First-principles data

Compound	Space group	Functional	Result
perovskite HoCoO$_3$	-	r²SCAN+U shifted to the HSE06 gap	long-wavelength refractive index 2.34; high-frequency dielectric constant 5.46; index of refraction at 589 nm 2.46; Δn (long-wavelength limit) 0.048; birefringence (λ = 589 nm) 0.060; Abbe coefficient 13
Rb$_2$FeSnCl$_6$	No. 71	r²SCAN+U+rVV10 shifted to the HSE06 gap	long-wavelength refractive index 1.89; high-frequency dielectric constant 3.59; index of refraction at 589 nm 1.97; Abbe coefficient 14; direct optical absorption onset E$_{onset}$ at 1 μm⁻¹ 3.31 eV; calculated absorption onset relative to the band gap 0.21 eV
Ag$_2$MgP$_2$S$_6$	No. 15	r²SCAN+rVV10 shifted to the HSE06 gap	long-wavelength refractive index 2.44; high-frequency dielectric constant 5.95; index of refraction at 589 nm 2.56; Δn (long-wavelength limit) 0.308; birefringence (λ = 589 nm) 0.357; Abbe coefficient 16
CaZnP$_{14}$	No. 62	r²SCAN shifted to the HSE06 gap	long-wavelength refractive index 3.08; high-frequency dielectric constant 9.51; index of refraction at 589 nm 3.56; Δn (long-wavelength limit) 0.158; birefringence (λ = 589 nm) 0.246; direct optical absorption onset E$_{onset}$ at 1 μm⁻¹ 2.15 eV
Ba$_2$EuPaO$_6$	No. 14	r²SCAN shifted to the HSE06 gap	long-wavelength refractive index 1.92; high-frequency dielectric constant 3.70; index of refraction at 589 nm 1.96; Δn (long-wavelength limit) 0.017; birefringence (λ = 589 nm) 0.018; Abbe coefficient 30
Ac2PbAt2	R-3m	r²SCAN shifted to the HSE06 gap + spin-orbit coupling	long-wavelength refractive index 3.49; high-frequency dielectric constant 12.2; index of refraction at 589 nm 2.89; Δn (long-wavelength limit) 0.795; birefringence (λ = 589 nm) 0.890; direct optical absorption onset E$_{onset}$ at 1 μm⁻¹ 0.65 eV
C$_{17}$H$_{12}$ClNO$_2$	No. 2	r²SCAN+rVV10 shifted to the HSE06 gap	long-wavelength refractive index 2.01; high-frequency dielectric constant 4.05; index of refraction at 589 nm 2.27; Δn (long-wavelength limit) 0.805; birefringence (λ = 589 nm) 1.244; direct optical absorption onset E$_{onset}$ at 1 μm⁻¹ 2.48 eV
Na$_2$Mg(H$_2$P$_2$O$_7$)$_2$·4H$_2$O	No. 11	r²SCAN+rVV10 shifted to the HSE06 gap	long-wavelength refractive index 1.50; high-frequency dielectric constant 2.24; index of refraction at 589 nm 1.51; Δn (long-wavelength limit) 0.040; birefringence (λ = 589 nm) 0.041; Abbe coefficient 89